tetragonal Co₄Ga₃In₃Mn₂ in No. 139 by hybrid DFT (HSE06) (remark: doubtful) -> volume of the unit cell (24 atoms) 389.1 Å³
tetragonal SRO (SrRuO₃) in No. 127 by DFT (PBEsol) -> volume of the unit cell 119.1 Å³, number of formula units Z 2